DFT results

- hcp Ag in P63/mmc, +0.5% biaxial strain in the (0001) plane: PBEsol relative change in the (0001) interplanar spacing -0.429 %